When C₂₃H₁₆O in P-1 is calculated with r2SCAN+rVV10, the unit-cell volume is 753.6 Å³ and the number of atoms in the cell is 80.

We ran PET-OMat-S (machine-learned potential) on SrMgPdGe2 in I-4m2 and found that its unit-cell volume (10 atoms) is 212.8 Å³ and its volume per atom is 21.28 Å³.

We ran r2SCAN meta-GGA on Nb₂VRh₅ in Pbam and found that its unit-cell volume is 234.1 Å³ and its number of atoms in the cell is 16.

When Hf₃Ge₂ in P4/mbm is calculated with revTPSS, the unit-cell volume (Z = 2) is 183.1 Å³.

We ran GGA-PBEsol on VMo₂ in P2₁/m and found that its unit-cell volume (Z = 2) is 87.07 Å³.

When Pb₃HfZr₂O₉ in Cmmm is calculated with GGA-PBE, the unit-cell volume (30 atoms) is 437.7 Å³ and the volume per atom is 14.59 Å³.

We ran r2SCAN+rVV10 on InSe in Pnnm and found that its unit-cell volume (Z = 4) is 210.3 Å³.

When HgMnTiI₆ in P312 is calculated with r2SCAN+U+rVV10, the unit-cell volume is 309.8 Å³, the number of formula units Z is 1 and the volume per atom is 34.42 Å³.

When Na₂CrCl₄ in C2/c is calculated with r2SCAN+U, the unit-cell volume (Z = 4) is 711.2 Å³.

We ran HSE06 hybrid DFT on 4H-GeC in P63mc and found that its unit-cell volume (Z = 4) is 94.81 Å³.

When Au2CdGeS3Se in Cm is calculated with r2SCAN meta-GGA, the unit-cell volume (16 atoms) is 381.4 Å³.

When MgHg₂ZnTe₄ in P3m1 is calculated with GGA-PBEsol, the unit-cell volume is 260.4 Å³ and the number of formula units Z is 1.

We ran GGA-PBEsol on Rb₂PdPtO₄ in P1 (remark: doubtful: it relaxed to a cell whose proportions differ from the given one's by over 8%) and found that its unit-cell volume is 512.7 Å³ and its number of atoms in the cell is 24.

We ran r2SCAN+rVV10 on Mg₂CoGa in P6₃/mmc and found that its unit-cell volume is 132.1 Å³ and its number of atoms in the cell is 8.

When HfTiRu₂O₈ in P2/m is calculated with GGA-PBE, the unit-cell volume is 135.9 Å³ and the number of atoms in the cell is 12.

When Ta₆FeSb₂ in P-62m is calculated with MACE-MPA-0 (machine-learned potential), the unit-cell volume is 161.9 Å³, the number of formula units Z is 1 and the volume per atom is 17.99 Å³.